First-principles data

La2Co2GeSi (space group P4mm), double counting: fixed, kelvin: 600 / PBEsol+DMFT at 600 K with a fixed double counting, paramagnetic / DMFT-calculated electronic gap of the paramagnet 0.0 eV / DMFT mass renormalization 1.80 / Sommerfeld coefficient γ per formula unit from DMFT 29.4 mJ/(mol K²) / maximum persistent local magnetic moment along one axis in the paramagnetic state (DMFT) 0.40 Bohr magnetons / max. local √⟨m_z²⟩ (DMFT) 1.47 Bohr magnetons
Rh2Al5 (space group P63/mmc) / PBEsol+DMFT at 600 K with a fixed double counting, paramagnetic / DMFT-calculated electronic gap of the paramagnet 0.0 eV / DMFT mass renormalization 1.03 / Sommerfeld coefficient γ per formula unit from DMFT 1.5 mJ/(mol K²) / max. local √⟨m_z²⟩ (DMFT) 1.12 Bohr magnetons / maximum persistent local magnetic moment along one axis in the paramagnetic state (DMFT) 0.00 Bohr magnetons
MgMnF<sub>6</sub> (space group R-3), double counting: following, bands: pbesol, kelvin: 1000 / PBEsol+DMFT at 1000 K, paramagnetic / DMFT-calculated electronic gap of the paramagnet 3.29 eV / maximum persistent local magnetic moment along one axis in the paramagnetic state (DMFT) 2.95 Bohr magnetons / max. local √⟨m_z²⟩ (DMFT) 3.10 Bohr magnetons
NbFe<sub>2</sub> (space group Fd-3m), j: 0.41, double counting: fixed, bands: pbesol, kelvin: 600 / PBEsol+DMFT at 600 K with J = 0.41 eV and a fixed double counting, paramagnetic / DMFT-calculated electronic gap of the paramagnet 0.0 eV / DMFT mass renormalization 1.46 / Sommerfeld coefficient γ per formula unit from DMFT 19.5 mJ/(mol K²) / maximum persistent local magnetic moment along one axis in the paramagnetic state (DMFT) 0.35 Bohr magnetons / max. local √⟨m_z²⟩ (DMFT) 1.73 Bohr magnetons
Ca2Ni5Cu12 (space group R-3m) / r²SCAN+DMFT at 600 K with a fixed double counting, paramagnetic / DMFT-calculated electronic gap of the paramagnet 0.0 eV / DMFT mass renormalization 1.28 / Sommerfeld coefficient γ per formula unit from DMFT 23.3 mJ/(mol K²) / max. local √⟨m_z²⟩ (DMFT) 0.94 Bohr magnetons / maximum persistent local magnetic moment along one axis in the paramagnetic state (DMFT) 0.12 Bohr magnetons
CsSmMnSe<sub>3</sub> (space group Cmcm), double counting: following, bands: r2scan, kelvin: 600 / r²SCAN+DMFT at 600 K with no U on the anions, paramagnetic (remark: 4f levels left out; 4f moments left out) / DMFT-calculated electronic gap of the paramagnet 2.19 eV / maximum persistent local magnetic moment along one axis in the paramagnetic state (DMFT) 4.68 Bohr magnetons / max. local √⟨m_z²⟩ (DMFT) 4.72 Bohr magnetons
Zr4CoPd4Pb4 (space group P-43m), double counting: fixed, bands: r2scan, kelvin: 600 / r²SCAN+DMFT at 600 K with a fixed double counting, paramagnetic / DMFT-calculated electronic gap of the paramagnet 0.0 eV
Mn5Ir (space group Cmmm), double counting: fixed, bands: r2scan, kelvin: 600 / r²SCAN+DMFT at 600 K with a fixed double counting, paramagnetic / DMFT-calculated electronic gap of the paramagnet 0.0 eV / maximum persistent local magnetic moment along one axis in the paramagnetic state (DMFT) 2.82 Bohr magnetons / max. local √⟨m_z²⟩ (DMFT) 3.23 Bohr magnetons